ZrMn6Ge5Sb (P-6m2, #187)
functional: r2SCAN meta-GGA
bare plasma frequency ωpl: 1.36 eV
root-mean-square Fermi velocity: 1.80 ×10⁵ m/s
resistivity–mean free path product (ρλ): 55.1 ×10⁻¹⁶ Ω m²
min. plasma freq.: 1.31 eV
highest plasma frequency ωp in any direction: 1.47 eV
resistivity scaling figure of merit ρλ for the best axis: 52.1 ×10⁻¹⁶ Ω m²